First-principles data

We ran r2SCAN meta-GGA on rhombohedral K2Zn(SeO3)2 (R-3m) (at T = 300 K) and found that its frequency below which heat is carried in 100 nm grains (50%) is 74 cm-1 and its frequency below which heat is carried in 100 nm grains (90%) is 214 cm-1.

When cubic Li3AlN2 (Ia-3) (at T = 600 K) is calculated with r2SCAN meta-GGA, the frequency below which heat is carried in 100 nm grains (50%) is 144 cm-1 and the frequency below which heat is carried in 100 nm grains (90%) is 369 cm-1.

When orthorhombic NaLiSe (Pnma) (at T = 300 K) is calculated with r2SCAN meta-GGA, the frequency below which heat is carried in 100 nm grains (50%) is 76 cm-1 and the frequency below which heat is carried in 100 nm grains (90%) is 117 cm-1.

When monoclinic Ga2S3 (Cm) (at T = 300 K) is calculated with r²SCAN+rVV10, the frequency below which heat is carried in 100 nm grains (50%) is 70 cm-1 and the frequency below which heat is carried in 100 nm grains (90%) is 131 cm-1.

We ran r²SCAN+U on orthorhombic BeCr2O4 (Pnma) (at T = 600 K) and found that its frequency below which heat is carried in 100 nm grains (50%) is 146 cm-1 and its frequency below which heat is carried in 100 nm grains (90%) is 291 cm-1.

When orthorhombic ZnNiTiO4 (Imma) (at T = 300 K) is calculated with r²SCAN+U, the frequency below which heat is carried in 100 nm grains (50%) is 91 cm-1 and the frequency below which heat is carried in 100 nm grains (90%) is 275 cm-1.

We ran r2SCAN meta-GGA on Sr5Nb4O15 (P-3c1) (at 300 K) and found that its frequency below which heat is carried in 100 nm grains (50%) is 59 cm-1 and its frequency below which heat is carried in 100 nm grains (90%) is 275 cm-1.

When tetragonal BeGeAs2 (I-42d) (at T = 300 K) is calculated with r2SCAN meta-GGA, the frequency below which heat is carried in 100 nm grains (50%) is 94 cm-1 and the frequency below which heat is carried in 100 nm grains (90%) is 177 cm-1.

We ran r²SCAN+U on rhombohedral Mg2CrV3O8 (R-3) (at T = 600 K) and found that its frequency below which heat is carried in 100 nm grains (50%) is 114 cm-1 and its frequency below which heat is carried in 100 nm grains (90%) is 290 cm-1.

When tetragonal Cd5OS4 (I-4m2) (at T = 300 K) is calculated with r2SCAN meta-GGA, the frequency below which heat is carried in 100 nm grains (50%) is 49 cm-1 and the frequency below which heat is carried in 100 nm grains (90%) is 118 cm-1.

We ran r2SCAN meta-GGA on triclinic Sr4ZrN4 (P-1) (at T = 300 K) and found that its frequency below which heat is carried in 100 nm grains (50%) is 60 cm-1 and its frequency below which heat is carried in 100 nm grains (90%) is 175 cm-1.

When tetragonal AgZn2MnSe4 (I-42m) (at T = 300 K) is calculated with r2SCAN meta-GGA, the frequency below which heat is carried in 100 nm grains (50%) is 40 cm-1 and the frequency below which heat is carried in 100 nm grains (90%) is 102 cm-1.

We ran r2SCAN meta-GGA on tetragonal SnGeO4 (I4_1md) (at T = 300 K) and found that its frequency below which heat is carried in 100 nm grains (50%) is 125 cm-1 and its frequency below which heat is carried in 100 nm grains (90%) is 308 cm-1.

When Ag2PdO2 (Immm) (at 300 K) is calculated with r2SCAN meta-GGA, the frequency below which heat is carried in 100 nm grains (50%) is 114 cm-1 and the frequency below which heat is carried in 100 nm grains (90%) is 255 cm-1.

When InGaAlSb3 (Imm2) (at 300 K) is calculated with r²SCAN+rVV10, the frequency below which heat is carried in 100 nm grains (50%) is 53 cm-1 and the frequency below which heat is carried in 100 nm grains (90%) is 111 cm-1.

When Mn2GeS4 (Pnma) (at 300 K) is calculated with r2SCAN meta-GGA, the frequency below which heat is carried in 100 nm grains (50%) is 53 cm-1 and the frequency below which heat is carried in 100 nm grains (90%) is 122 cm-1.